Calculated properties

Ta₃Nb₂Zn (P4/mmm)
functional: SevenNet-l3i5 (machine-learned potential)
cell volume V (Z = 1): 106.7 Å³

tin disulfide (Pnnm)
functional: r2SCAN
cell volume V: 157.7 Å³
number of atoms in the cell: 6
volume per atom: 26.28 Å³

Mg₃BeN₂O (P4/mmm)
functional: SevenNet-0 (machine-learned potential)
unit cell volume (Z = 1): 72.98 Å³
volume per atom: 10.43 Å³

strontium titanate (C2/c)
functional: r2SCAN
cell volume V: 631.6 Å³
number of formula units Z: 8

Mg₂TaCu (I4/mmm)
functional: BLYP
volume of the conventional unit cell (16 atoms): 287.8 Å³

Si₃C (Cmcm)
functional: PBEsol
unit cell volume: 235.7 Å³
number of atoms in the cell: 16

β-Li3N (P63/mmc)
functional: PBEsol
cell volume V (8 atoms): 67.42 Å³

LiNi₆In₃Sb₃ (P6̄m2)
functional: PBEsol
unit cell volume (Z = 1): 206.5 Å³

HfVSe2Te2 (P2/m)
functional: r²SCAN+D3(BJ)
unit-cell volume (Z = 1): 152.9 Å³

Hf₃Se₄ (C2/m)
functional: PET-OMat-S (machine-learned potential)
unit cell volume (Z = 2): 310.4 Å³

CdSn₄SeTe₄ (I4mm)
functional: r2SCAN
cell volume: 610.7 Å³
number of atoms in the cell: 20

AgScS2 (R3m)
functional: HSE06+D3
unit cell volume (hexagonal axes): 239.8 Å³
number of atoms in the cell: 12